Computed values

* CuBaSF in P4/nmm, No. 129: r2SCAN electrons per atom (filled shells, Ba 5p) 5.9, band centre from the valence band top (filled shells, Ba 5p) -12.89 eV, electrons per atom (filled shells, Cu 3d) 9.8, band centre from the valence band top (filled shells, Cu 3d) -1.88 eV, electrons per atom (filled shells, S 3p) 5.1, band centre from the valence band top (filled shells, S 3p) -3.60 eV
* Yb4Ge3O9F6 in Cmcm, No. 63: r2SCAN electrons per atom (filled shells, Ge 4p) 1.0, band centre from the valence band top (filled shells, Ge 4p) -4.09 eV, electrons per atom (filled shells, O 2p) 5.0, band centre from the valence band top (filled shells, O 2p) -2.28 eV, electrons per atom (filled shells, F 2p) 5.6, band centre from the valence band top (filled shells, F 2p) -3.53 eV
* ordered Ba0.5Ca0.5Si in Pmc2_1, No. 26: r2SCAN electrons per atom (filled shells, Ba 5p) 6.0, band centre from the Fermi level (filled shells, Ba 5p) -13.93 eV, electrons per atom (filled shells, Si 3p) 3.6, band centre from the Fermi level (filled shells, Si 3p) -2.63 eV
* Ag5Tl2F12 in P-1, No. 2: r2SCAN electrons per atom (filled shells, Tl 6s) 0.7, band centre from the valence band top (filled shells, Tl 6s) -6.82 eV, electrons per atom (filled shells, Tl 6p) 0.5, band centre from the valence band top (filled shells, Tl 6p) -4.75 eV, electrons per atom (filled shells, Ag 4d) 9.8, band centre from the valence band top (filled shells, Ag 4d) -1.36 eV
* In2TlIO8 in Cmmm, No. 65: r2SCAN electrons per atom (filled shells, Tl 6s) 0.8, band centre from the valence band top (filled shells, Tl 6s) -5.13 eV, electrons per atom (filled shells, Tl 6p) 0.7, band centre from the valence band top (filled shells, Tl 6p) -2.94 eV, electrons per atom (filled shells, In 5s) 0.5, band centre from the valence band top (filled shells, In 5s) -5.08 eV
* Mn3Zr3Ge2Si in P-62m, No. 189: r2SCAN electrons per atom (filled shells, Ge 4p) 3.3, band centre from the Fermi level (filled shells, Ge 4p) -2.96 eV, electrons per atom (filled shells, Si 3p) 3.3, band centre from the Fermi level (filled shells, Si 3p) -3.37 eV
* Ga2Ca3P4 in Pnnm, No. 58: r2SCAN electrons per atom (filled shells, Ga 4s) 1.0, band centre from the valence band top (filled shells, Ga 4s) -7.47 eV, electrons per atom (filled shells, Ga 4p) 1.9, electrons per atom (filled shells, P 3p) 4.4, band centre from the valence band top (filled shells, P 3p) -2.25 eV
* Bi2Ca3O in Cmcm, No. 63: r2SCAN+rVV10 electrons per atom (filled shells, Bi 6s) 1.9, band centre from the Fermi level (filled shells, Bi 6s) -10.55 eV, electrons per atom (filled shells, Bi 6p) 4.3, band centre from the Fermi level (filled shells, Bi 6p) -2.00 eV, electrons per atom (filled shells, O 2p) 5.4, band centre from the Fermi level (filled shells, O 2p) -3.81 eV
* ZnZr5Si3 in P6_3/mcm, No. 193: r2SCAN electrons per atom (filled shells, Zr 4d) 3.3, band centre from the Fermi level (filled shells, Zr 4d) -1.88 eV, electrons per atom (filled shells, Zn 3d) 9.9, band centre from the Fermi level (filled shells, Zn 3d) -7.61 eV, electrons per atom (filled shells, Si 3p) 3.0, band centre from the Fermi level (filled shells, Si 3p) -2.65 eV
* Bi2Ba4P in C2/m, No. 12: r2SCAN+rVV10 electrons per atom (filled shells, P 3p) 4.9, band centre from the valence band top (filled shells, P 3p) -1.64 eV
* GaCo3La3 in Cmcm, No. 63: r2SCAN electrons per atom (filled shells, La 5d) 2.3, band centre from the Fermi level (filled shells, La 5d) -1.86 eV, electrons per atom (filled shells, La 4f) 0.2, band centre from the Fermi level (filled shells, La 4f) -1.35 eV, electrons per atom (filled shells, Co 3d) 7.8, band centre from the Fermi level (filled shells, Co 3d) -2.14 eV
* Pt12VY3 in P4/mmm, No. 123: r2SCAN electrons per atom (filled shells, Y 4d) 2.2, band centre from the Fermi level (filled shells, Y 4d) -3.43 eV, electrons per atom (filled shells, V 3d) 3.7, band centre from the Fermi level (filled shells, V 3d) -2.28 eV, electrons per atom (filled shells, Pt 5d) 9.0, band centre from the Fermi level (filled shells, Pt 5d) -3.23 eV
* Ni4TiSc in F-43m, No. 216: r2SCAN electrons per atom (filled shells, Sc 3d) 2.0, band centre from the Fermi level (filled shells, Sc 3d) -2.45 eV, electrons per atom (filled shells, Ti 3d) 2.9, band centre from the Fermi level (filled shells, Ti 3d) -2.15 eV, electrons per atom (filled shells, Ni 3d) 8.8, band centre from the Fermi level (filled shells, Ni 3d) -2.30 eV
* CeLiKS3 in P2_1/m, No. 11: r2SCAN+rVV10 electrons per atom (filled shells, K 3p) 6.0, band centre from the valence band top (filled shells, K 3p) -12.54 eV, electrons per atom (filled shells, Ce 5d) 2.2, electrons per atom (filled shells, Ce 4f) 1.0, band centre from the valence band top (filled shells, Ce 4f) -0.61 eV, electrons per atom (filled shells, S 3p) 4.8
* Cu3MgSc4 in Pmmm, No. 47: r2SCAN electrons per atom (filled shells, Sc 3d) 2.0, band centre from the Fermi level (filled shells, Sc 3d) -1.60 eV, electrons per atom (filled shells, Cu 3d) 9.7, band centre from the Fermi level (filled shells, Cu 3d) -3.24 eV
* SnZn2Ca5 in I4/mcm, No. 140: r2SCAN electrons per atom (filled shells, Zn 3d) 10, band centre from the Fermi level (filled shells, Zn 3d) -7.30 eV, electrons per atom (filled shells, Sn 5s) 1.8, band centre from the Fermi level (filled shells, Sn 5s) -7.20 eV, electrons per atom (filled shells, Sn 5p) 4.5, band centre from the Fermi level (filled shells, Sn 5p) -1.74 eV
* monoclinic Ga2CaO4: r2SCAN electrons per atom (filled shells, Ga 4s) 0.5, band centre from the valence band top (filled shells, Ga 4s) -4.95 eV, electrons per atom (filled shells, Ga 4p) 0.8, band centre from the valence band top (filled shells, Ga 4p) -2.88 eV, electrons per atom (filled shells, O 2p) 5.1, band centre from the valence band top (filled shells, O 2p) -1.67 eV
* HoK3Si2O7 in P6_3/mcm, No. 193: r2SCAN electrons per atom (filled shells, O 2p) 5.2, band centre from the valence band top (filled shells, O 2p) -2.13 eV
* SnAuTi in P6_3mc, No. 186: r2SCAN electrons per atom (filled shells, Ti 3d) 2.9, band centre from the Fermi level (filled shells, Ti 3d) -1.62 eV, electrons per atom (filled shells, Au 5d) 9.6, band centre from the Fermi level (filled shells, Au 5d) -5.91 eV, electrons per atom (filled shells, Sn 5s) 1.5, band centre from the Fermi level (filled shells, Sn 5s) -8.62 eV
* UBi2Tl2S6 in C2/m, No. 12: r2SCAN+rVV10 electrons per atom (filled shells, Tl 6s) 1.9, band centre from the valence band top (filled shells, Tl 6s) -4.80 eV, electrons per atom (filled shells, Tl 6p) 0.9, electrons per atom (filled shells, Bi 6s) 2.0, band centre from the valence band top (filled shells, Bi 6s) -10.49 eV, electrons per atom (filled shells, Bi 6p) 2.1
* Y2Ag3BiSe6 in C2/m: r2SCAN electrons per atom (filled shells, Se 4p) 4.8, band centre from the valence band top (filled shells, Se 4p) -2.68 eV
* NpNa2K2O4 in C2/m, No. 12: r2SCAN+U electrons per atom (filled shells, K 3p) 5.9, band centre from the valence band top (filled shells, K 3p) -14.15 eV, electrons per atom (filled shells, Np 6d) 1.5, band centre from the valence band top (filled shells, Np 6d) -3.44 eV, electrons per atom (filled shells, Np 5f) 3.8, band centre from the valence band top (filled shells, Np 5f) -0.96 eV
* InCu2Y2 in P4/mbm, No. 127: r2SCAN electrons per atom (filled shells, Y 4d) 2.2, band centre from the Fermi level (filled shells, Y 4d) -2.07 eV, electrons per atom (filled shells, Cu 3d) 9.7, band centre from the Fermi level (filled shells, Cu 3d) -3.33 eV, electrons per atom (filled shells, In 5s) 1.2, band centre from the Fermi level (filled shells, In 5s) -5.75 eV
* InAuS2 in I-42m, No. 121: r2SCAN+rVV10 electrons per atom (filled shells, Au 5d) 9.5, band centre from the valence band top (filled shells, Au 5d) -3.01 eV, electrons per atom (filled shells, In 5s) 1.0, band centre from the valence band top (filled shells, In 5s) -6.05 eV, electrons per atom (filled shells, In 5p) 1.6, electrons per atom (filled shells, S 3p) 4.6